Calculated properties

Crystal & Symmetry & Theory & Result \\
\hline
Cr2In & I4/mmm & HSE06 & volume of the conventional unit cell (6 atoms) 85.25 Å³; volume per atom 14.21 Å³ \\
V2GaC & P63/mmc & HSE06 & volume of the conventional unit cell (Z = 2) 92.70 Å³; volume per atom 11.59 Å³ \\